compound, symmetry, theory, net magnetic moment [μB per formula unit]
Zn2NCl, Pna2_1, r2SCAN+rVV10, 0.00